Computed values

Within r²SCAN shifted to the HSE06 gap, Tl3Sc(PO4)2 (space group P-3m1) is found to have an onset of direct absorption at 1 per μm of 4.73 eV, a computed onset above band gap of 0.12 eV, an onset of direct absorption at 10 per μm of 4.88 eV, a direct absorption at 589 nm of 0.00 per μm and an efficiency of an ideal solar cell 0.5 μm thick by direct absorption of 0.0 %. a-Ge<sub>30</sub>Se<sub>30</sub>As<sub>28</sub>Si<sub>12</sub> was studied in r²SCAN+rVV10 (remark: a learned potential made the glass), where its density equals 4.50 g/cm³. A Zn vacancy defect in orthorhombic Sr<sub>2</sub>ZnO<sub>3</sub> (space group Pnma) was studied in r²SCAN with HSE06 band edges (remark: further charges may be stable), where its emission width at 300 K (electron capture at charge -1) equals 0.56 eV. tetragonal BaLaTi<sub>2</sub>N<sub>5</sub> (space group P4/mmm) (on the lattice of BaLaTi2O5) was studied in SCAN, where its density of states within about 0.2 eV of the Fermi level equals 0.601 states/eV per atom.